First-principles data

2H-CuScO2 [P63/mmc]; PET-OMAD-S (machine-learned potential); second-order elastic constant C44 6.31 GPa; Voigt-Reuss-Hill Poisson ratio ν_VRH 0.399; longitudinal wave velocity of the polycrystalline aggregate 6.298 km s⁻¹; shear sound speed (polycrystalline) 2.587 km s⁻¹; θ_D from elastic constants 375.1 K
ordered CdS₀.₅Te₀.₅ [P4̄m2, tetragonal]; PET-OMAD-S (machine-learned potential); second-order elastic constant C44 18.77 GPa; Voigt-Reuss-Hill Poisson ratio ν_VRH 0.363; longitudinal wave velocity of the polycrystalline aggregate 3.518 km s⁻¹; shear sound speed (polycrystalline) 1.631 km s⁻¹; θ_D from elastic constants 177.6 K
AlGa2N2P [I-4m2]; SevenNet-0 (machine-learned potential); second-order elastic constant C44 54.63 GPa; Voigt-Reuss-Hill Poisson ratio ν_VRH 0.322; empirical Vickers hardness estimate 6.619 GPa; longitudinal wave velocity of the polycrystalline aggregate 6.168 km s⁻¹; shear sound speed (polycrystalline) 3.157 km s⁻¹; θ_D from elastic constants 435.0 K
rock-salt scandium monosulphide [Fm3̄m, cubic], at a pressure of 7.5 GPa; LDA; second-order elastic constant C44 39.73 GPa; Voigt-Reuss-Hill Poisson ratio ν_VRH 0.287; longitudinal wave velocity of the polycrystalline aggregate 7.833 km s⁻¹; shear sound speed (polycrystalline) 4.281 km s⁻¹; θ_D from elastic constants 567.1 K